{"compound": "IrLaSiN", "space_group": "P4/nmm", "method": "LAK", "unit cell volume [Å³]": 135.3, "number of atoms in the cell": 8}
{"compound": "InZn3Eu2", "space_group": "Cm", "method": "DFT-PBEsol", "unit cell volume [Å³]": 267.4, "number of atoms in the cell": 12}
{"compound": "MgBi2Te4", "space_group": "R-3m", "method": "vdW-DF3-opt2", "unit cell volume (hexagonal axes, 21 atoms) [Å³]": 678.3}
{"compound": "ErAuCu4", "space_group": "F-43m", "method": "SevenNet-0 (machine-learned potential)", "unit cell volume (24 atoms) [Å³]": 356.5}